First-principles data

[r2SCAN] Zr2ON2 [P1]: energy above the hull (EAH) = 0.0 meV per atom, cohesive energy of the solid = 7.16 eV per atom, density ρ = 5.76 g cm⁻³
[r²SCAN+U] O₇Pu₂Rb₂Sr [No. 39]: energy above the hull (EAH) = 19 meV per atom, density ρ = 6.86 g cm⁻³
[r2SCAN] CaGa2P2 [P63/mmc]: energy above the hull (EAH) = 0.0 meV per atom, cohesive energy of the solid = 3.72 eV per atom, density ρ = 3.83 g cm⁻³ [experimental value: density 3.853 g/cm³ (hexagonal, single crystal, 200 K, X-ray density)]
[r2SCAN] BrEuHO [No. 12]: energy above the hull (EAH) = 0.0 meV per atom, cohesive energy of the solid = 4.31 eV per atom, density ρ = 5.15 g cm⁻³
[r²SCAN+rVV10] KPSrTe₄ [No. 11]: energy above the hull (EAH) = 96 meV per atom, cohesive energy of the solid = 3.14 eV per atom, density ρ = 4.38 g cm⁻³, formation energy per atom including spin-orbit coupling = -0.795 eV per atom
[r2SCAN] Er₂S₅Zr [No. 62] (remark: 4f levels left out): energy above the hull (EAH) = 11 meV per atom, density ρ = 6.09 g cm⁻³
[r2SCAN] Li₆O₆W [No. 148]: energy above the hull (EAH) = 0.0 meV per atom, cohesive energy of the solid = 4.96 eV per atom, density ρ = 4.37 g cm⁻³, formation energy per atom including spin-orbit coupling = -2.301 eV per atom
[r²SCAN+rVV10] AgAu₃I₈Rb₂ [No. 15]: energy above the hull (EAH) = 0.0 meV per atom, cohesive energy of the solid = 2.59 eV per atom, density ρ = 6.18 g cm⁻³, formation energy per atom including spin-orbit coupling = -0.576 eV per atom
[r²SCAN+rVV10] Sr2SnS4 [Ama2]: energy above the hull (EAH) = 20 meV per atom, cohesive energy of the solid = 4.46 eV per atom, density ρ = 3.75 g cm⁻³, formation energy per atom including spin-orbit coupling = -1.647 eV per atom [experimental value: Sr2SnS4 (orthorhombic): density 3.66 g/cm³ (alternative orthorhombic cell, X-ray density)]
[r²SCAN+U] Mn₄O₁₃Sr₇ [No. 14]: energy above the hull (EAH) = 25 meV per atom, density ρ = 5.11 g cm⁻³
[r2SCAN] F₄MgRbTl [No. 107]: energy above the hull (EAH) = 13 meV per atom, cohesive energy of the solid = 4.21 eV per atom, density ρ = 5.68 g cm⁻³, formation energy per atom including spin-orbit coupling = -3.027 eV per atom
[r²SCAN+U] Ba₂CrO₄ [No. 62]: energy above the hull (EAH) = 0.0 meV per atom, density ρ = 5.47 g cm⁻³
[r²SCAN+rVV10] AlNaSTe [No. 9]: energy above the hull (EAH) = 14 meV per atom, cohesive energy of the solid = 3.72 eV per atom, density ρ = 3.23 g cm⁻³, formation energy per atom including spin-orbit coupling = -1.097 eV per atom
[r2SCAN] InSiO3 [P-31m]: energy above the hull (EAH) = 74 meV per atom, cohesive energy of the solid = 5.49 eV per atom, density ρ = 4.75 g cm⁻³
[r2SCAN] Cs₃Hg₂RbSn₂ [No. 6]: energy above the hull (EAH) = 1 meV per atom, cohesive energy of the solid = 1.62 eV per atom, density ρ = 5.12 g cm⁻³, formation energy per atom including spin-orbit coupling = -0.362 eV per atom
[r²SCAN+U] C₃Mn₂O₉ [No. 1]: energy above the hull (EAH) = 70 meV per atom, density ρ = 2.66 g cm⁻³
[r²SCAN+rVV10] Er₂PaRb₂S₆ [No. 12] (remark: 4f levels left out): energy above the hull (EAH) = 11 meV per atom, density ρ = 4.81 g cm⁻³, total magnetization excluding 4f moments = 1 μB per formula unit, formation energy per atom including spin-orbit coupling = -2.089 eV per atom
[r²SCAN+rVV10] PSSe₂Tl [No. 71]: energy above the hull (EAH) = 7 meV per atom, cohesive energy of the solid = 3.18 eV per atom, density ρ = 5.38 g cm⁻³, formation energy per atom including spin-orbit coupling = -0.273 eV per atom
[r²SCAN+rVV10] C₇H₈O₂ [No. 14]: energy above the hull (EAH) = 294 meV per atom, cohesive energy of the solid = 4.77 eV per atom, density ρ = 1.46 g cm⁻³
[r²SCAN+rVV10] F₆HNp [No. 12]: energy above the hull (EAH) = 44 meV per atom, cohesive energy of the solid = 4.64 eV per atom, density ρ = 5.53 g cm⁻³, formation energy per atom including spin-orbit coupling = -3.093 eV per atom
[r²SCAN+U] Co₂O₆SbZn [No. 1]: energy above the hull (EAH) = 97 meV per atom, density ρ = 6.26 g cm⁻³, formation energy per atom including spin-orbit coupling = -1.439 eV per atom
[r2SCAN] AmO₄Pa [No. 123]: energy above the hull (EAH) = 13 meV per atom, cohesive energy of the solid = 7.11 eV per atom, density ρ = 11.1 g cm⁻³, formation energy per atom including spin-orbit coupling = -3.808 eV per atom
[r2SCAN] O₆Pb₃Rb₂ [No. 12]: energy above the hull (EAH) = 56 meV per atom, cohesive energy of the solid = 3.67 eV per atom, density ρ = 7.09 g cm⁻³, formation energy per atom including spin-orbit coupling = -1.141 eV per atom
[r2SCAN] CaZn7O8 [P3m1]: energy above the hull (EAH) = 39 meV per atom, cohesive energy of the solid = 3.99 eV per atom, density ρ = 5.24 g cm⁻³